DFT results

Within r2SCAN+rVV10, FrAgZrSe3 in Cmcm is found to have an average volume per atom of 28.4 A^3/atom.
Ta5Hg in P4/mmm was studied in DFT (PBEsol), where its average volume per atom equals 18.1 A^3/atom.
Cr3MnGa2 in P4mm (spin polarization neglected) was studied in DFT (r2SCAN), where its density ρ equals 8.06 g/cc, its cohesive energy equals 3.09 eV/atom and its DOS at the Fermi level equals 0.658 per eV per atom.
Within DFT (r2SCAN), TlPdPuS3 in Cmcm is found to have a Fermi-level DOS projected onto Tl 6s orbitals (per eV per Tl atom) of 0.047, a Fermi-level DOS projected onto Tl 6p orbitals (per eV per Tl atom) of 0.074, a Fermi-level DOS projected onto Pd 4d orbitals (per eV per Pd atom) of 0.34, a Fermi-level DOS projected onto Pu 6d orbitals (per eV per Pu atom) of 0.039, a Fermi-level DOS projected onto Pu 5f orbitals (per eV per Pu atom) of 0.30 and a Fermi-level DOS projected onto S 3p orbitals (per eV per S atom) of 0.14.